Formula & Space group & Functional & Result \\
\hline
K2NaZnF6 & I4/m & HSE06 hybrid DFT & volume of the conventional unit cell (Z = 2) 291.6 Å³ \\
ZnAlAsTe & R3m & PET-OMat-S (machine-learned potential) & volume of the conventional unit cell (hexagonal axes, 12 atoms) 315.8 Å³ \\
L12 ScPd$_3$ & - & DFT-LDA & volume of the unit cell (4 atoms) 59.41 Å³ \\
simple cubic As & - & DFT-LDA & volume of the unit cell 19.13 Å³; number of atoms in the cell 1 \\
monoclinic Ag$_5$Cu$_2$Au & Pm, no. 6 & r2SCAN meta-GGA & cell volume V (8 atoms) 128.3 Å³ \\
Bi3SI3 & P21/m & r2SCAN+rVV10 & cell volume 541.2 Å³; number of formula units Z 2; volume per atom 38.66 Å³ \\
monoclinic Lu$_4$Hf$_3$N$_4$S$_6$ & Pm, no. 6 & HSE06 hybrid DFT & unit-cell volume 312.6 Å³; number of atoms in the cell 17; volume per atom 18.39 Å³ \\
Pt3ZnS5O & Amm2 & SevenNet-0 (machine-learned potential) & cell volume 362.4 Å³; number of formula units Z 2 \\
orthorhombic Pt$_3$Zn$_3$AlSn & Amm2, no. 38 & DFT (PBE) & cell volume V 255.8 Å³; number of atoms in the cell 16; volume per atom 15.98 Å³ \\
BaTiS3 & P4mm & HSE06 hybrid DFT & unit cell volume (Z = 1) 112.0 Å³ \\
orthorhombic SrZr$_3$O & Cmcm, no. 63 & r2SCAN meta-GGA & cell volume (Z = 4) 486.4 Å³; volume per atom 24.32 Å³ \\
Sc2Au2Zn3 & C2/m & r2SCAN meta-GGA & conventional cell volume 246.4 Å³; number of atoms in the cell 14 \\